Simulation summary

PBEsol predicts that In3Al2P5 (space group #123) has a unit-cell volume of 201.0 Å³ and a number of formula units Z of 1.

r2SCAN gives Pt2MoO7 (space group #14) a unit-cell volume (40 atoms) of 441.2 Å³.

r2SCAN predicts that Mg2Ta2O7 (space group #14) has a unit-cell volume of 544.3 Å³ and a number of formula units Z of 4.

r2SCAN+U gives CaFeSbO5 (space group #15) a unit-cell volume (32 atoms) of 417.6 Å³.

r2SCAN+D3(BJ)-ATM gives Fr2NbSeBr5 (space group #107) a unit-cell volume of 642.1 Å³ and a number of atoms in the cell of 18.

SCAN+rVV10 gives Ca3PBr3 (space group #221) a unit-cell volume of 199.5 Å³ and a number of atoms in the cell of 7.

PBE+D3 gives Cd3HgS3Se (space group #6) a unit-cell volume of 210.2 Å³, a number of atoms in the cell of 8 and a volume per atom of 26.27 Å³.

r2SCAN predicts that Sr2PdZnAl6 (space group #148) has a unit-cell volume (hexagonal axes, Z = 3) of 655.5 Å³.

SevenNet-0 (machine-learned potential) predicts that Sr2TiZrO6 (space group P4/mmm) has a unit-cell volume (10 atoms) of 136.1 Å³.

r2SCAN+U gives Co2Mn3Cr(PO4)6 (space group #1) a unit-cell volume (Z = 1) of 419.0 Å³ and a volume per atom of 11.64 Å³.

PBEsol gives Cd3Ir2Ag (space group #123) a unit-cell volume of 100.3 Å³ and a number of formula units Z of 1.

r2SCAN+rVV10 predicts that KSb2O3I (space group #160) has a unit-cell volume (hexagonal axes) of 514.5 Å³, a number of atoms in the cell of 21 and a volume per atom of 24.50 Å³.

r2SCAN predicts that MgSc2O4 (space group #227) has a unit-cell volume of 667.5 Å³ and a number of formula units Z of 8.

r2SCAN+rVV10 gives cubic spinel Ge3N4 a unit-cell volume of 551.6 Å³ and a number of atoms in the cell of 56.

r2SCAN predicts that CaMnSiS4 (space group #4) has a unit-cell volume (14 atoms) of 328.4 Å³.

r2SCAN+rVV10 gives AgIn2S3I (space group #8) a unit-cell volume of 386.7 Å³ and a number of atoms in the cell of 14.

MS0 predicts that Al5Si (space group #189) has a unit-cell volume of 96.82 Å³, a number of formula units Z of 1 and a volume per atom of 16.14 Å³.

r2SCAN gives Pd3PtAg2S6 (space group #164) a unit-cell volume (Z = 1) of 222.9 Å³.

SCAN gives anti-Ruddlesden-Popper Sr4Sb2O (space group I4/mmm) a unit-cell volume (Z = 2) of 428.9 Å³ and a volume per atom of 30.64 Å³.

PET-OMat-S (machine-learned potential) predicts that La4Co2PdAuC2 (space group #139) has a unit-cell volume of 415.5 Å³ and a number of formula units Z of 2.

r2SCAN gives Sr2BiVO6 (space group #36) a unit-cell volume of 662.0 Å³ and a number of formula units Z of 4.

PBEsol gives Ba2TiSnO6 (space group Amm2) a unit-cell volume (Z = 2) of 271.4 Å³.

SOGGA gives HgMg3Se3Te (space group #156) a unit-cell volume of 224.3 Å³ and a number of formula units Z of 1.

HSE06 gives ZnAlAsSe (space group #25) a unit-cell volume (4 atoms) of 92.32 Å³.